## NiPtGeSi in Pmn21
revPBE results
volume of the conventional unit cell: 119.6 Å³
number of formula units Z: 2

## trigonal Sc₃Ru₂Au in P-3m1
DFT (r2SCAN) results
volume of the unit cell (Z = 1): 102.7 Å³
volume per atom: 17.11 Å³

## tetragonal HfZrNb₂V₄Ge₄ in I4mm
PET-OMat-S (machine-learned potential) results
volume of the conventional unit cell (24 atoms): 388.4 Å³

## LiPaPd2As2 in P-3m1
DFT (r2SCAN) results
unit cell volume (Z = 1): 103.5 Å³

## HgTe2O5 in P-1
r²SCAN+rVV10 results
unit cell volume (16 atoms): 255.4 Å³

## monoclinic Sn₂ZnO₂Cl₂ in C2/m
rev-vdW-DF2 results
conventional cell volume: 272.9 Å³
number of formula units Z: 2

## monoclinic InCuH₂O₂ in C2
DFT-PBEsol results
cell volume V (Z = 2): 136.5 Å³
volume per atom: 11.38 Å³

## rhombohedral Ag₂TaNbO₆ in R3
PET-OMat-S (machine-learned potential) results
unit-cell volume (hexagonal axes): 378.2 Å³
number of formula units Z: 3

## rhombohedral Pm₃Sc₃Tl₂C₂ in R-3m
DFT (r2SCAN) results
volume of the conventional unit cell (hexagonal axes, 30 atoms): 672.3 Å³

## hexagonal ScAgGa in P-6m2
MACE-MPA-0 (machine-learned potential) results
volume of the unit cell (3 atoms): 56.46 Å³

## triclinic Ca₅Co₃Si₄O₁₆ in P-1
r²SCAN+U results
unit cell volume: 353.1 Å³
number of atoms in the cell: 28

## alpha-CsPbI₃ in Pm-3m
DFT-PBEsol results
volume of the conventional unit cell (5 atoms): 244.9 Å³